Simulation summary

Compound, Symmetry, Functional, Result
Ag2RbCs3P2, No. 6, DFT-HSE06, volume of the unit cell 278.3 Å³; number of atoms in the cell 8
Ge2Bi3SbTe8, Cm, rev-vdW-DF2, unit cell volume 919.2 Å³; number of atoms in the cell 28; volume per atom 32.83 Å³